Simulation summary

* Sc2MgAg6 (space group C2/m): r2SCAN meta-GGA λ at the reflectance dip 400 nm, reflectivity at the dip wavelength 45 %
* MgAgAs-type LuNiSb, at a temperature of 300 K: r2SCAN meta-GGA frequency ω at which the normalized cumulative κL of 100 nm grains reaches 50% 80 1/cm, frequency ω at which the normalized cumulative κL of 100 nm grains reaches 90% 150 1/cm
* ScGaO2Se (space group P4mm): r2SCAN meta-GGA cell parameter a 3.643 Å, unit cell dimension c 5.671 Å, density 4.978 g/cm³, mean nearest-neighbour distance 2.075 Å, mean separation ⟨d⟩ between scandium and its 4 closest neighbors 2.130 Å
* TlLaGeSe4 (space group Pbca), F incorporated on the Se sublattice, 8c site (0.03, 0.69, 0.0): HSE06 hybrid DFT (+/-) level relative to the valence band maximum 1.02 eV, (+/-) level's depth below the conduction band minimum 0.97 eV
* Hf4InC2As (space group P-6m2): r2SCAN meta-GGA computed band gap including spin-orbit coupling 0.00 eV
* PbGe2Br6 (space group C2/m), sheet, 1 layer: r²SCAN+rVV10 heat of formation -0.85 eV atom⁻¹
* Pd6AuSn (space group P-6m2): MS2 DOS near EF (about ±0.4 eV) 0.944 states/eV per atom
* LaPd3PtB (space group P6/mmm): r2SCAN meta-GGA La 5d partial density of states at the Fermi level per eV per La atom 0.34, La 4f partial density of states at the Fermi level per eV per La atom 0.042, Pd 4d partial density of states at the Fermi level per eV per Pd atom 0.15, Pt 5d partial density of states at the Fermi level per eV per Pt atom 0.19, B 2p partial density of states at the Fermi level per eV per B atom 0.28
* LaAg4In (space group F-43m): MACE-MPA-0 (machine-learned potential) lowest optical phonon frequency at Γ (imaginary shown as negative) 50.53 1/cm
* Cs2NaPuF6 (space group Fm-3m): r²SCAN+U μ_0M_s 0.30 T
* ScMoO4F (space group C2/m): r2SCAN meta-GGA per-atom electron population of the occupied F(2p) states 5.6, centre of gravity of the occupied F 2p states with respect to the top of the valence band -2.53 eV
* La3AsO3 (space group C2/m), at a temperature of 300 K: r2SCAN meta-GGA κ-weighted median phonon group velocity for transport along the most conductive direction 1.6 km s⁻¹, median heat-carrier lifetime in the most thermally conductive direction 5.6 ps
* amorphous Ta51Si19Al15Ti15 oxide: r²SCAN+rVV10 (remark: a learned potential made the glass) isochoric specific heat capacity from harmonic phonons at 500 K 0.471 kJ/(kg K), isochoric specific heat capacity from harmonic phonons at 600 K 0.492 kJ/(kg K)
* Pr2USe5 (space group Pnma): r²SCAN+rVV10 magnitude of the U spin magnetic moment with spin-orbit coupling, excluding 4f moments 1.87 μ_B, net spin magnetisation M_spin of the non-4f electrons with SOC 0.08 μB per formula unit
* Dy2NpN4 (space group Pbam): r2SCAN meta-GGA total magnetic moment μ_tot excluding 4f electrons 0.00 μB per formula unit
* CaCuCrS3 (space group P2_1/m): r²SCAN+SOC μ_orb of Cr (spins ∥ b) -0.022 μ_B
* Pr9Ga4 (space group I4/m): r2SCAN meta-GGA mean Bader charge on praseodymium atoms 0.82 e, mean Bader charge on gallium atoms -1.81 e
* VNiC (space group P-62m), at the lattice parameters of TiNiC: PBEsol+DMFT computed Eg 0.00 eV
* LaClAt2 (space group R3m), +2% isotropic strain within the (0001) plane: rev-vdW-DF2 hole eff. mass (directional harmonic avg.) 0.481 m0, total energy per atom referenced to zero strain 6.791 meV/atom, average in-plane stress (σxx + σyy)/2 (tensile > 0) 1.398 GPa
* Fr2AmO2F4 (space group C2/m): r2SCAN meta-GGA computed Eg 1.78 eV
* CaY2CuAu2In3 (space group Amm2): r2SCAN meta-GGA ħω_p 4.02 eV, root mean square (RMS) electron velocity on the Fermi surface 5.65 ×10⁵ m/s, figure of merit ρ0λ 18.3 ×10⁻¹⁶ Ω m², ωp,min 2.96 eV, largest intraband plasma frequency 5.48 eV, electrical resistivity times electron mean free path (ρ·λ) for transport along the best axis 10.5 ×10⁻¹⁶ Ω m²
* AgAlSe2 (space group P3m1), (11-20) surface, 3.7 Å film: r2SCAN meta-GGA surface ionization potential (IP) 6.05 eV
* Tm2MoSbO8 (space group Cmmm): r²SCAN+U (remark: 4f levels left out) energy above the convex hull 72 meV/atom, density 7.43 g/cm³, total magnetic moment μ_tot excluding 4f electrons 0.00 μB per formula unit, formation energy with SOC -2.784 eV atom⁻¹
* HfMo2O8 (space group P-3m1), electrons: HSE06+SOC peak relaxation-time-normalized power factor at 300 K with S at least 100 μV K⁻¹ in absolute value 9.4 ×10¹⁰ W/(m K² s)
* C9H11N3S2 (space group P-1): r²SCAN+rVV10 average volume per atom 10.0 Å3/atom
* Li2BaTe2 (space group Pnma): r2SCAN meta-GGA average volume per atom 29.4 Å3/atom
* PdPtCuZn (space group F-43m): r2SCAN meta-GGA ⟨V_Bader⟩(Pd) 15.4 Å³, ⟨V_Bader⟩(Pt) 18.3 Å³, ⟨V_Bader⟩(Cu) 10.5 Å³, ⟨V_Bader⟩(Zn) 10.2 Å³
* Ga8BiAs7 (space group F-43m): r²SCAN shifted to the HSE06 gap α_dir(589 nm) 9.5 per μm, ideal solar cell efficiency η (thickness L = 0.5 μm, direct absorption) 16.0 %
* Al4ZrTiO10 (space group Amm2): r2SCAN meta-GGA lowest optical phonon frequency at Γ (imaginary shown as negative) 84.04 1/cm
* Zr5Nb (space group Cmmm): r2SCAN meta-GGA rigidity modulus 25.6 GPa, Young modulus 70.4 GPa, Poisson's coefficient ν 0.37, density 6.80 g/cm³, modulus of hydrostatic compression 93.1 GPa, AU 0.53
* paramontroseite VO2 (space group Pnma), +1.8% shear strain between [001] and [100]: HISS (remark: doubtful) computed Eg 2.35 eV; vs observed: unstrained VO2 (phase not stated): band gap 0.67 eV (semiconducting state, below transition)
* WS3 (space group P2_1/c): HSE06 hybrid DFT computed Eg 1.46 eV